DFT results

[r2SCAN] NiAs-type scandium monotelluride, magnesium substituting for scandium (Mg_Sc), 5.56% Mg doping: DOS near E_F (about ±0.4 eV) = 0.729 states/eV per atom